Computed values

r²SCAN gives AlCa2Zn3 (#8) a real relative permittivity (n² − k²) at 633 nm of -11 and an imaginary part of the dielectric function at 633 nm of 24.

r²SCAN predicts that S3Zr2 (#148) has a real relative permittivity (n² − k²) at 633 nm of -0.99 and an imaginary part of the dielectric function at 633 nm of 4.6.

r²SCAN gives Cu4La3Sn4 (#71) a real relative permittivity (n² − k²) at 633 nm of 7.5 and an imaginary part of the dielectric function at 633 nm of 20.

r²SCAN gives GeSY (#129) a real relative permittivity (n² − k²) at 633 nm of -3.0 and an imaginary part of the dielectric function at 633 nm of 5.0.

r²SCAN gives RuSe2Zr6 (#189) a real relative permittivity (n² − k²) at 633 nm of -3.9 and an imaginary part of the dielectric function at 633 nm of 26.

r²SCAN gives Y2PdGe6 (Amm2) a real relative permittivity (n² − k²) at 633 nm of -3.1 and an imaginary part of the dielectric function at 633 nm of 22.

r²SCAN predicts that ScMg4Ag5 (P4/mmm) has a real relative permittivity (n² − k²) at 633 nm of -9.4 and an imaginary part of the dielectric function at 633 nm of 12.

r²SCAN gives Ag8BaIn4 (#139) a real relative permittivity (n² − k²) at 633 nm of -16 and an imaginary part of the dielectric function at 633 nm of 13.

r²SCAN predicts that MgZn23Zr6 (#225) has a real relative permittivity (n² − k²) at 633 nm of 0.26 and an imaginary part of the dielectric function at 633 nm of 21.

r2SCAN+rVV10 predicts that Br4INSc4 (#12) has a real relative permittivity (n² − k²) at 633 nm of 4.4 and an imaginary part of the dielectric function at 633 nm of 7.9.

r²SCAN gives Sc3Se2Si (#71) a real relative permittivity (n² − k²) at 633 nm of 6.7 and an imaginary part of the dielectric function at 633 nm of 12.

r²SCAN predicts that Ca2Mg (#123) has a real relative permittivity (n² − k²) at 633 nm of -7.1 and an imaginary part of the dielectric function at 633 nm of 4.4.